Computed values

| Compound | Symmetry | Method | Result |
|---|---|---|---|
| FeGa2F9 | P-3m1 | HSEsol | conventional cell volume 160.6 Å³; number of formula units Z 1 |
| SrAg2Au4 | I4/mmm | DFT-r2SCAN | conventional cell volume (14 atoms) 284.3 Å³ |
| Ba₂HfTiO₆ | Fm3̄m, no. 225 | DFT-PBEsol | conventional cell volume (40 atoms) 537.9 Å³; volume per atom 13.45 Å³ |
| VFeBi | F4̄3m, no. 216 | SevenNet-l3i5 (machine-learned potential) | conventional cell volume 207.7 Å³; number of formula units Z 4; volume per atom 17.31 Å³ |
| CaIrSn | P4/nmm, no. 129 | MACE-MPA-0 (machine-learned potential) | conventional cell volume (Z = 2) 142.0 Å³ |
| LaAgTi₂O₆ | R32, no. 155 | r2SCANh | conventional cell volume (hexagonal axes) 347.1 Å³; number of atoms in the cell 30; volume per atom 11.57 Å³ |
| NiMn₂(BO₃)₂ | P2₁2₁2, no. 18 | r2SCAN+U | conventional cell volume 219.6 Å³; number of atoms in the cell 22 |
| HgNi | Pm3̄m, no. 221 | DFT-r2SCAN | conventional cell volume 30.09 Å³; number of atoms in the cell 2; volume per atom 15.05 Å³ |
| Ba₂AlNbO₆ (barium aluminum niobate) | P4/mmm, no. 123 | SCAN+rVV10 | conventional cell volume 127.3 Å³; number of atoms in the cell 10 |
| SiC | Pmm2 | MEAM (force field) | conventional cell volume 84.46 Å³; number of atoms in the cell 8 |
| BaAu2SiSe3S | P1 | r2SCAN+rVV10 | conventional cell volume (Z = 1) 209.8 Å³; volume per atom 26.23 Å³ |
| Cu₂ZnCdV₂O₈ | C2/m, no. 12 | r2SCAN-L | conventional cell volume (28 atoms) 332.2 Å³; volume per atom 11.87 Å³ |